Calculated properties

Q: What does r²SCAN+rVV10 give for cubic lithium sulfide (110) grown on tetragonal AlInAs2(112) [zincblende (110)]?
A: The interfacial work of separation is 1.18 J m⁻², the shortest nearest-neighbor distance across the interface is 2.37 angstrom and the interface dipole Δ is -1.34 eV.

Q: What does r²SCAN+rVV10 give for the ditantalum silicide (112)/copper(111) interface?
A: The interfacial work of separation is 3.65 J m⁻², the work of adhesion (limited to the metal's work of cohesion) is 3.65 J m⁻², the contact angle is 14 ° and the vertical distance across the interface is 1.90 angstrom.

Task: estimate the r²SCAN+rVV10 result for Nb(110) on Sc2O3(110) (bixbyite structure) (remark: this method failed a lab check: a work of adhesion's change between two substrates).
Answer: interfacial work of separation 1.71 J m⁻², work of adhesion (limited to the metal's work of cohesion) 1.71 J m⁻² and contact angle 108 °

Task: estimate the r²SCAN+rVV10 result for tetragonal Zr3GeO8(103) grown on tetragonal AlInP2(100) [zincblende (110)].
Answer: interfacial work of separation 1.30 J m⁻², shortest nearest-neighbor distance across the interface 1.61 angstrom and interface dipole Δ -0.142 eV

Q: What does r²SCAN+rVV10 give for cubic BaNbO3(100) grown on cubic SrHg(110)?
A: The interfacial work of separation is 1.65 J m⁻², the shortest nearest-neighbor distance across the interface is 2.60 angstrom and the contact potential difference V_CPD is -0.549 eV.

Q: What does r²SCAN+rVV10 give for Zn(0001) on TiSi2(001) (C49 structure)?
A: The interfacial work of separation is 1.55 J m⁻², the work of adhesion (limited to the metal's work of cohesion) is 1.15 J m⁻², the contact angle is 0 ° and the vertical distance across the interface is 1.98 angstrom.

Q: What does r²SCAN+rVV10 give for tetragonal yttrium disilicide (001) grown on orthorhombic antimony selenide (100) (remark: this method failed a lab check: work of separation)?
A: The interfacial work of separation is 0.649 J m⁻².

Q: What does r²SCAN+rVV10 give for Fm-3m Au(110) on Immm Sr2PdO3(001) (remark: this method failed a lab check: work of separation)?
A: The interfacial work of separation is 1.12 J m⁻².